DFT results

At the r2SCAN level, Ta2MnPd8 (C2/m) shows an enthalpy of formation of -0.40 eV atom⁻¹.

According to r2SCAN, Ag2SO4 (I-42m) (remark: signs depend on the cell's orientation) has a piezoelectric modulus d14 of 20.9 pC/N and a piezoelectric modulus d36 of -10.6 pC/N.

According to r2SCAN+rVV10 shifted to the HSE06 gap, InAsS3 (Pnma) has a refractive index in the long-wavelength limit of 2.85, an electronic dielectric constant of 8.10, an optical constant n at 589 nm of 3.37, a zero-frequency electronic birefringence Δn(0) of 0.226, a Δn(589 nm) of 0.315 and a direct absorption onset at α = 1 μm⁻¹ of 1.89 eV.

According to r2SCAN, HfTiNb8 (Cmmm) (+4.5% biaxial strain in the (010) plane, other dimensions held) has a DOS within ~0.2 eV of EF of 1.576 states/eV per atom.

According to r2SCAN, InSbS (Cm) has a powder d_eff of 36.1 pm/V, a maximum second-order NLO coefficient d for co-polarized fundamental and SH waves of 67.7 pm/V and a Miller's delta of 0.043 pm/V.

According to r2SCAN+U, Cu3ZnFe4O12 (Im-3) has a magnetization M of 0.00 μB per atom.

At the r2SCAN level, LiGeSbO5 (C2/c) shows a me* (8° from c*) of 0.39 m_0, an electron effective mass along the b axis of 0.40 m_0 and an effective mass of electrons at an angle of 8° to the crystallographic a axis of 0.48 m_0.

At the r2SCAN + spin-orbit coupling level, free holes in TlVO3 (Pbcm) shows a Seebeck coefficient S at T = 900 K and doping concentration 1e+18 cm⁻³ of 811 μV K⁻¹, a Seebeck coefficient S at T = 900 K and doping concentration 1e+19 cm⁻³ of 613 μV K⁻¹, a Seebeck coefficient S at T = 900 K and doping concentration 1e+20 cm⁻³ of 414 μV K⁻¹ and a Seebeck coefficient S at T = 900 K and doping concentration 1e+21 cm⁻³ of 216 μV K⁻¹.

According to r2SCAN+U, NiV3O8 (P1) (temperature: 300 K) has a lattice contribution to the thermal conductivity of 4.8 W/(m K), a phonon thermal conductivity of the isotopically pure crystal of 4.8 W/(m K), a lattice thermal conductivity κL for 100 nm grains of 3.4 W/(m K), a phonon thermal diffusivity of 1.8 mm²/s, a constant-volume heat capacity of 2.66 MJ/(m³ K) and a mode-heat-capacity-weighted average anharmonic linewidth as a percentage of frequency of 3.3.

According to r2SCAN+U, Na2LiMn(CO3)(PO4) (P21/m) has a magnetization M of 0.00 μB per atom.

At the r2SCAN level, BaSr2Zn9 (R-3m) shows a 450 nm reflectance of 60 %, a 550 nm reflectance of 65 %, a 633 nm reflectance of 78 % and a 650 nm reflectance of 79 %.

According to r2SCAN+rVV10, C18H28FeN14O2Se2 (P-1) has a mh* (DOS) of 9.3 m_0, an effective density of states for holes at T = 300 K of 7.1e+20 cm⁻³ and an energy offset between the first and second valence bands of 0.00 eV.

According to r2SCAN with HSE06 band edges, an interstitial Zn atom in hafnon (HfSiO4) (defect formation energy minimized over growth conditions) (remark: further charges may be stable) has a formation energy ΔEf with the Fermi level at the center of the bandgap of 3.39 eV.

According to r2SCAN, RhIrGa2 (Fm-3m) has an electron occupation of the 4d subshell per rhodium atom of 8.4, a DOS-weighted average of E − EF over occupied Rh 4d states of -3.36 eV, an electron occupation of the 5d subshell per iridium atom of 8.1, a DOS-weighted average of E − EF over occupied Ir 5d states of -3.61 eV, an electron occupation of the 4s subshell per gallium atom of 1.0 and a DOS-weighted average of E − EF over occupied Ga 4s states of -8.56 eV.

At the r2SCAN+rVV10 level, a self-trapped hole in Ba2OSe (Pmn21) shows a trapping energy of 0.17 eV, a level position above the VBM of 0.88 eV, a strain energy of the distorted lattice of 0.71 eV and a hopping activation energy Ea of 0.05 eV.

At the r2SCAN level, melt-quenched amorphous Mo43Ta35W22 (remark: a learned potential made the glass) shows a volumetric mass density of 14.123 g cm⁻³, a mean coordination of 12.909, an avg. bond length of 2.933 Å and a formation energy of 0.249 eV atom⁻¹.